Simulation summary

BaYCuFeO$_{5}$ in P4mm, #99
functional: r²SCAN+U
phonon entropy at 50 K: 13.5 J/(mol K)
phonon entropy at 100 K: 53.1 J/(mol K)
phonon entropy at 200 K: 135.9 J/(mol K)
phonon entropy at 298 K: 204.3 J/(mol K)
phonon entropy at 600 K: 344.7 J/(mol K)
phonon entropy at 1000 K: 455.4 J/(mol K)